First-principles data

## La4Ru4Si3Ge (I4mm), at 1.5 GPa
OFR2 results
mean atomic volume: 20.8 A^3/atom

## tetragonal RuAl₂ (I4/mmm, tetragonal)
r2SCAN results
mean atomic volume: 13.7 A^3/atom

## orthorhombic Sc₃AsP (Pmmn, orthorhombic)
r2SCAN results
mean atomic volume: 20.0 A^3/atom

## Ta4Ir5Sb5 (I-4)
MACE-MPA-0+D3(BJ) (machine-learned potential) results
mean atomic volume: 20.7 A^3/atom

## orthorhombic Ni₃GeS₄ (Fmm2, orthorhombic)
r2SCAN results
mean atomic volume: 16.6 A^3/atom

## tetragonal Ba₂S (P4₂/mnm, tetragonal)
r²SCAN+rVV10 results
mean atomic volume: 42.9 A^3/atom

## monoclinic Rb₂SrCu₃F₁₂ (C2/m, monoclinic)
r2SCAN results
mean atomic volume: 14.9 A^3/atom

## trigonal RbMnAcBr₆ (P3̄1c, trigonal)
r²SCAN+U+rVV10 results
mean atomic volume: 37.9 A^3/atom

## rhombohedral Ni₂IrPt₂ (R3̄m, rhombohedral)
r2SCAN results
mean atomic volume: 13.5 A^3/atom

## CuHg2BSe2S2 (C2), 1 + 1 superlattice
PBEsol+D3(BJ) results
mean atomic volume: 19.8 A^3/atom

## trigonal CsLiUBr₆ (P3̄1c, trigonal)
r²SCAN+U results
mean atomic volume: 40.7 A^3/atom

## rhombohedral WSi₂N₄ (R3m, rhombohedral)
r²SCAN+rVV10 results
mean atomic volume: 10.2 A^3/atom

## tetragonal BaSrMg₂Ge₂ (P4mm, tetragonal)
r2SCAN results
mean atomic volume: 27.6 A^3/atom

## Ti3O5(SO3) (P1)
r²SCAN+U results
mean atomic volume: 12.9 A^3/atom

## orthorhombic InSbS₃ (Pnma, orthorhombic)
r²SCAN+rVV10 results
mean atomic volume: 23.7 A^3/atom

## monoclinic La₅Te₅S₂ (C2/m, monoclinic)
r²SCAN+rVV10 results
mean atomic volume: 33.2 A^3/atom